DFT results

[r²SCAN] Cd3Ba2P [R32]: net magnetic moment = 0.00 μB/atom